r²SCAN run on CuLuAs₂ [P4/nmm, #129] finished: calculated band gap Eg = 0.00 eV